{"formula": "sulfate of potash", "sg": "Pnma, No. 62", "xc": "r²SCAN+D3", "remark": "the highest of several in any direction", "LO phonon at Γ [cm⁻¹]": 1194}
{"formula": "scheelite-type calcium molybdate", "sg": "I41/a, No. 88", "xc": "PBE", "remark": "the highest of several in any direction", "LO phonon at Γ [cm⁻¹]": 883}